DFT results

Task: estimate the DFT-r2SCAN result for WOF4 [I4, no. 79].
Answer: cell volume V 170.8 Å³ and number of atoms in the cell 12

Q: What does DFT-PBEsol give for SnC4Si7 [Cm, no. 8]?
A: The cell volume V is 325.0 Å³, the number of formula units Z is 2 and the volume per atom is 13.54 Å³.

Q: What does PET-OMat-S (machine-learned potential) give for C14 Mn2Zr [P63/mmc, no. 194]?
A: The cell volume V (Z = 4) is 172.4 Å³.

Task: estimate the SevenNet-l3i5+D3(BJ) (machine-learned potential) result for elpasolite LaNaCs2Cl6.
Answer: cell volume V 1322 Å³ and number of formula units Z 4

Task: estimate the r2SCAN+rVV10 result for LaSr2N2 [R-3m, no. 166].
Answer: cell volume V (hexagonal axes) 371.6 Å³, number of formula units Z 3 and volume per atom 24.77 Å³

Q: What does DFT-r2SCAN give for Al2TaW [P4/mmm, no. 123]?
A: The cell volume V (4 atoms) is 63.52 Å³.

Task: estimate the DFT-r2SCAN result for Ga5InCo6 [P-3m1, no. 164].
Answer: cell volume V 146.9 Å³ and number of atoms in the cell 12

Q: What does DFT-PBEsol give for VCu3S4 [I-42m, no. 121]?
A: The cell volume V (16 atoms) is 278.1 Å³ and the volume per atom is 17.38 Å³.